Computed values

r2SCAN+rVV10 gives Ca$_5$Sb$_2$ in C2/c a calculated SOC-corrected band gap of 0.00 eV.

r2SCAN+rVV10 predicts that Ba$_2$SbTe$_5$ in I4mm has a calculated SOC-corrected band gap of 0.00 eV.

r2SCAN predicts that ZnPtScY in F-43m has a calculated SOC-corrected band gap of 0.00 eV.

r2SCAN predicts that FeCo3Ir4 in I4/mmm has a calculated SOC-corrected band gap of 0.00 eV.